When HfFe<sub>8</sub>Al<sub>3</sub> (P3m1) is calculated with r²SCAN, the conventional cell volume is 157.8 Å³, the number of formula units Z is 1 and the volume per atom is 13.15 Å³.

When Pt5NiCu4 (P4/mmm) is calculated with MACE-MPA-0 (machine-learned potential), the conventional cell volume is 137.6 Å³ and the number of atoms in the cell is 10.

We ran HSE on HfTiPt<sub>2</sub>W<sub>2</sub> (Imm2) and found that its conventional cell volume is 205.1 Å³ and its number of formula units Z is 2.

We ran rVV10 on Mo2S3Se (Pm) and found that its conventional cell volume is 117.1 Å³ and its number of formula units Z is 1.

When Ti<sub>2</sub>CuSn (P4/mmm) is calculated with GGA-PBEsol, the conventional cell volume (4 atoms) is 64.02 Å³.

We ran GGA-PBE on NiAs-type molybdenum mononitride and found that its conventional cell volume (Z = 2) is 40.18 Å³.

We ran HSE on rhombohedral CaC<sub>6</sub> and found that its conventional cell volume (hexagonal axes) is 217.3 Å³, its number of formula units Z is 3 and its volume per atom is 10.35 Å³.

We ran MACE-MPA-0 (machine-learned potential) on MnAu<sub>5</sub>Sb (P4/mmm) and found that its conventional cell volume is 141.1 Å³, its number of formula units Z is 1 and its volume per atom is 20.15 Å³.